With r2SCAN with HSE06 band edges, we obtain for aluminum substituting for magnesium (AlMg) in rhombohedral ordered Mg0.5Zn0.5Se0.5S0.5 [#160] (at the allowed chemical potentials that minimize its formation energy) a defect formation energy ΔHD,q (q = +1, EF = EV) of -1.80 eV, a defect formation energy ΔHD,q (q = 0, EF = EV) of 1.18 eV and a defect formation energy ΔHD,q (q = -1, EF = EV) of 4.82 eV.
Calculations on interstitial H in GaAl2Sb3 [Cc] (in the growth that favours it most) with r2SCAN+rVV10 with HSE06 band edges yield a defect formation energy ΔHD,q (q = +1, EF = EV) of 1.45 eV and a defect formation energy ΔHD,q (q = -1, EF = EV) of 2.38 eV.
With r2SCAN with HSE06 band edges, we obtain for chlorine substituting for oxygen (ClO) in tetrabasic lead sulfate (Pb5O4(SO4)) (crystallographic site 4e at (0.14, 0.67, 0.21), synthesis conditions most favoring the defect) (remark: further charges may be stable) a defect formation energy ΔHD,q (q = +1, EF = EV) of -1.33 eV and a defect formation energy ΔHD,q (q = 0, EF = EV) of 1.68 eV.
Calculations on a zinc-on-cadmium antisite defect (ZnCd) in orthorhombic ordered Cd0.5Zn0.5O [#33] (at the allowed chemical potentials that minimize its formation energy) with r2SCAN with HSE06 band edges yield a defect formation energy ΔHD,q (q = 0, EF = EV) of -0.07 eV.
With r2SCAN with HSE06 band edges, we obtain for aluminum substituting for tin (AlSn) in tetragonal CZTS [#121] (at the allowed chemical potentials that minimize its formation energy) a defect formation energy ΔHD,q (q = 0, EF = EV) of 0.86 eV and a defect formation energy ΔHD,q (q = -1, EF = EV) of 0.94 eV.
Calculations on fluorine substituting for oxygen (FO) in monoclinic C8H8O2 [#14] (Wyckoff position 4e at (0.11, 0.05, 0.87), chemical potentials fixed by the host's decomposition products) with r2SCAN+rVV10 with HSE06 band edges yield a defect formation energy ΔHD,q (q = +1, EF = EV) of -0.28 eV, a defect formation energy ΔHD,q (q = 0, EF = EV) of 1.77 eV and a defect formation energy ΔHD,q (q = -1, EF = EV) of 3.40 eV.
Calculations on a barium-on-calcium antisite defect (BaCa) in orthorhombic ordered Ba1.5Ca0.5Si [#72] (at the allowed chemical potentials that minimize its formation energy) with r2SCAN with HSE06 band edges yield a defect formation energy ΔHD,q (q = +1, EF = EV) of 0.78 eV and a defect formation energy ΔHD,q (q = 0, EF = EV) of 0.38 eV.
Calculations on vanadium substituting for dysprosium in monoclinic Cs3 Dy1 S6 Tb2 [#12] (at the allowed chemical potentials that minimize its formation energy) with r2SCAN+rVV10 with HSE06 band edges yield a defect formation energy ΔHD,q (q = +2, EF = EV) of -0.08 eV, a defect formation energy ΔHD,q (q = +1, EF = EV) of 0.24 eV, a defect formation energy ΔHD,q (q = 0, EF = EV) of 1.10 eV and a defect formation energy ΔHD,q (q = -1, EF = EV) of 3.07 eV.
With r2SCAN+rVV10 with HSE06 band edges, we obtain for the aluminum vacancy (VAl) in rhombohedral Al3 As5 Ba3 [#167] (crystallographic site 18e at (0.27, 0, 0.25), synthesis conditions most favoring the defect) (remark: further charges may be stable) a defect formation energy ΔHD,q (q = +3, EF = EV) of 1.41 eV, a defect formation energy ΔHD,q (q = +2, EF = EV) of 1.36 eV, a defect formation energy ΔHD,q (q = +1, EF = EV) of 1.41 eV, a defect formation energy ΔHD,q (q = -1, EF = EV) of 1.65 eV and a defect formation energy ΔHD,q (q = -3, EF = EV) of 3.95 eV.
With r2SCAN with HSE06 band edges, we obtain for niobium substituting for hafnium (NbHf) in orthorhombic Cu1 Hf1 Sc1 Se4 [#74] (at the allowed chemical potentials that minimize its formation energy) a defect formation energy ΔHD,q (q = +1, EF = EV) of 0.89 eV, a defect formation energy ΔHD,q (q = 0, EF = EV) of 1.14 eV and a defect formation energy ΔHD,q (q = -1, EF = EV) of 1.78 eV.
Calculations on an oxygen-on-antimony antisite defect (OSb) in tetragonal La1 O1 Sb1 Zn1 [#129] (at the allowed chemical potentials that minimize its formation energy) with r2SCAN with HSE06 band edges yield a defect formation energy ΔHD,q (q = +1, EF = EV) of 1.81 eV, a defect formation energy ΔHD,q (q = 0, EF = EV) of 1.66 eV, a defect formation energy ΔHD,q (q = -1, EF = EV) of 1.67 eV, a defect formation energy ΔHD,q (q = -2, EF = EV) of 2.51 eV and a defect formation energy ΔHD,q (q = -3, EF = EV) of 3.11 eV.
With r2SCAN with HSE06 band edges, we obtain for a hafnium-on-barium antisite defect (HfBa) in orthorhombic Ba3 F10 Hf1 [#63] (growth environment most conducive to this defect, lattice site 4c (0, 0.11, 0.25)) a defect formation energy ΔHD,q (q = +2, EF = EV) of -11.71 eV, a defect formation energy ΔHD,q (q = +1, EF = EV) of -4.05 eV, a defect formation energy ΔHD,q (q = 0, EF = EV) of 2.88 eV, a defect formation energy ΔHD,q (q = -1, EF = EV) of 10.99 eV and a defect formation energy ΔHD,q (q = -2, EF = EV) of 19.60 eV.
With r2SCAN with HSE06 band edges, we obtain for the sodium vacancy (VNa) in monoclinic F13 Hf2 Na5 [#12] (most favourable growth environment for this defect, position 4i, (x, y, z) = (0.16, 0, 0.43)) (remark: further charges may be stable) a defect formation energy ΔHD,q (q = 0, EF = EV) of 0.83 eV and a defect formation energy ΔHD,q (q = -1, EF = EV) of 3.60 eV.
Calculations on magnesium substituting for yttrium (MgY) in triclinic Mo1 O12 Se3 Y2 [#2] (most favourable growth environment for this defect, position 2i, (x, y, z) = (0.27, 0.36, 0.49)) with r2SCAN with HSE06 band edges yield a defect formation energy ΔHD,q (q = +2, EF = EV) of 1.17 eV, a defect formation energy ΔHD,q (q = 0, EF = EV) of 1.95 eV and a defect formation energy ΔHD,q (q = -1, EF = EV) of 3.04 eV.
Calculations on the oxygen vacancy (VO) in orthorhombic palladium iodate [#61] (Wyckoff position 8c at (0.18, -0.01, 0.45), chemical potentials set by the host's decomposition phases) with r2SCAN+rVV10 with HSE06 band edges yield a defect formation energy ΔHD,q (q = 0, EF = EV) of 0.92 eV and a defect formation energy ΔHD,q (q = -1, EF = EV) of 2.96 eV.
Calculations on the lithium vacancy (VLi) in monoclinic Ca2 Li4 Mg1 N6 Si2 [#12] (at the allowed chemical potentials that minimize its formation energy) with r2SCAN with HSE06 band edges (remark: further charges may be stable) yield a defect formation energy ΔHD,q (q = 0, EF = EV) of 2.02 eV and a defect formation energy ΔHD,q (q = -1, EF = EV) of 2.78 eV.
With r2SCAN+rVV10 with HSE06 band edges, we obtain for fluorine substituting for selenium (FSe) in rhombohedral ordered GeTe0.5Se0.5 [#160] (at the allowed chemical potentials that minimize its formation energy) a defect formation energy ΔHD,q (q = +1, EF = EV) of 1.34 eV, a defect formation energy ΔHD,q (q = 0, EF = EV) of 1.37 eV and a defect formation energy ΔHD,q (q = -1, EF = EV) of 1.55 eV.
Calculations on a native selenium interstitial (Se_i) in orthorhombic Cu1 Rb2 Se4 Ta1 [#70] (at the allowed chemical potentials that minimize its formation energy) with r2SCAN+rVV10 with HSE06 band edges yield a defect formation energy ΔHD,q (q = +2, EF = EV) of 0.81 eV, a defect formation energy ΔHD,q (q = +1, EF = EV) of 0.68 eV, a defect formation energy ΔHD,q (q = 0, EF = EV) of 1.01 eV, a defect formation energy ΔHD,q (q = -1, EF = EV) of 3.34 eV and a defect formation energy ΔHD,q (q = -2, EF = EV) of 6.20 eV.
Calculations on a native titanium interstitial (Ti_i) in tetragonal ordered Zr0.75Ti0.25O2 [#121] (at the allowed chemical potentials that minimize its formation energy) with r2SCAN with HSE06 band edges (remark: further charges may be stable) yield a defect formation energy ΔHD,q (q = +5, EF = EV) of -11.77 eV, a defect formation energy ΔHD,q (q = +4, EF = EV) of -10.84 eV, a defect formation energy ΔHD,q (q = +3, EF = EV) of -7.56 eV, a defect formation energy ΔHD,q (q = +2, EF = EV) of -4.21 eV and a defect formation energy ΔHD,q (q = 0, EF = EV) of 3.54 eV.
With r2SCAN with HSE06 band edges, we obtain for Mg vacancy in Mg4CdS5 [I-4m2] (site 4e at 0 0 0.4, in the growth that favours it most) (remark: further charges may be stable) a defect formation energy ΔHD,q (q = -2, EF = EV) of 6.03 eV.
With r2SCAN with HSE06 band edges, we obtain for a magnesium-on-zinc antisite defect (MgZn) in tetragonal ordered Mg0.25Hg0.25Zn0.5S [#121] (at the allowed chemical potentials that minimize its formation energy) a defect formation energy ΔHD,q (q = +2, EF = EV) of 0.61 eV and a defect formation energy ΔHD,q (q = 0, EF = EV) of 0.01 eV.
With r2SCAN with HSE06 band edges, we obtain for N vacancy in GaAlN2 [I-42d] (in the growth that favours it most) a defect formation energy ΔHD,q (q = +3, EF = EV) of -0.86 eV, a defect formation energy ΔHD,q (q = +2, EF = EV) of -0.35 eV, a defect formation energy ΔHD,q (q = +1, EF = EV) of 0.35 eV, a defect formation energy ΔHD,q (q = 0, EF = EV) of 3.82 eV, a defect formation energy ΔHD,q (q = -1, EF = EV) of 7.74 eV and a defect formation energy ΔHD,q (q = -2, EF = EV) of 12.58 eV.
Calculations on antimony substituting for tellurium (SbTe) in hexagonal barium telluride [#194] (at the allowed chemical potentials that minimize its formation energy) with r2SCAN+rVV10 with HSE06 band edges yield a defect formation energy ΔHD,q (q = +2, EF = EV) of 0.85 eV, a defect formation energy ΔHD,q (q = +1, EF = EV) of 0.62 eV, a defect formation energy ΔHD,q (q = 0, EF = EV) of 0.95 eV and a defect formation energy ΔHD,q (q = -1, EF = EV) of 1.80 eV.
Calculations on fluorine substituting for selenium (FSe) in orthorhombic Bi2 S1 Se2 [#62] (growth environment most conducive to this defect, lattice site 4c (0.22, 0.25, 0.3)) with r2SCAN+rVV10 with HSE06 band edges yield a defect formation energy ΔHD,q (q = +1, EF = EV) of -0.56 eV, a defect formation energy ΔHD,q (q = 0, EF = EV) of 0.97 eV and a defect formation energy ΔHD,q (q = -1, EF = EV) of 2.79 eV.